[DFT (r2SCAN)] Ca₂Pt₅Ge₃ [Ibam, no. 72]: real part of the dielectric function at 633 nm = -4.1, imaginary part of the dielectric function at 633 nm = 16
[r2SCAN+U] Ba₃Fe₂WO₉ [P3̄m1, no. 164]: O 2p orbital occupancy per atom = 5.2, centroid of the occupied O 2p PDOS (E_VBM = 0) = -2.03 eV
[r2SCAN+rVV10] HgSn₂Bi₂ [C2/m, no. 12]: shear modulus = 17.4 GPa, modulus of elasticity in tension = 46.5 GPa, Poisson's ratio ν = 0.34, mass per unit volume = 9.89 g/cm^3, bulk modulus = 45.0 GPa, Ranganathan–Ostoja-Starzewski anisotropy index = 3.2
[HSE12s] Mo₃SSe₃Te₂ [P3m1, no. 156]: calculated band gap E_g = 0.00 eV
[r2SCAN+rVV10 with HSE06 band edges] CdZn₄Te₄Se [Imm2, no. 44], vanadium at the Zn position, defect at 4d (0, 0.4, 0.03), synthesis conditions under which it forms most readily: formation energy at the VBM for charge state +2 = 1.07 eV, formation energy at the VBM for charge state +1 = 0.45 eV, formation energy at the VBM for charge state 0 = 1.31 eV, formation energy at the VBM for charge state -1 = 3.51 eV, formation energy at the VBM for charge state -2 = 5.98 eV
[DFT (r2SCAN)] Pt₂Cu₃Au₃ [Immm, no. 71]: shortest Pt–Cu bond length = 2.64 Å, shortest Cu–Au bond length = 2.68 Å
[HSE06 + spin-orbit coupling] PN₂H [P2₁2₁2₁, no. 19], electron transport: highest power factor normalised by the relaxation time at 300 K = 10 ×10¹⁰ W/(m K² s), highest power factor normalised by the relaxation time at 600 K = 28 ×10¹⁰ W/(m K² s), highest power factor normalised by the relaxation time at 900 K = 47 ×10¹⁰ W/(m K² s)
[SevenNet-0 (machine-learned potential)] Zr₃S [P6₃22, no. 182] (remark: doubtful: it relaxed to a cell whose proportions differ from the given one's by over 8%): cell volume per atom = 22.0 A^3/atom
[DFT (r2SCAN)] Ca3Au4Zn2Sn2 [P-3m1]: real part of the dielectric function at 633 nm = -9.5, imaginary part of the dielectric function at 633 nm = 14
[DFT (r2SCAN)] K₂TaPN₄ [I4̄, no. 82]: electron effective mass m_n* (density of states) = 3.0 m₀, effective DOS N_c (T = 300 K) = 1.3e+20 cm^-3, energy offset of the second conduction band from the first = 0.50 eV, effective mass of holes = 1.1 m₀, valence-band density-of-states effective mass = 2.1 m₀, effective density of states in the valence band at 300 K = 7.5e+19 cm^-3
[DFT-PBEsol] CsLiCdSe₂ [I4̄m2, no. 119]: θ_D from the mean sound velocity = 191.2 K
[r2SCAN+U] Ti2O3 [Immm]: magnetic energy difference ΔE = E_other − E_FM (lowest-energy other order) = -118.7 meV per magnetic atom